Calculated properties

| formula | symmetry | case | theory | remark | result |
|---|---|---|---|---|---|
| Al2MoCrV2Nb2 | Pm | 1 + 1 superlattice | r²SCAN | doubtful | spin polarisation near the Fermi level 0.20 %; largest spin moment on one atom 2.236 μB |
| NiCaO3 | Pm-3m | - | MN15-L | - | spin polarisation near the Fermi level -75.11 % |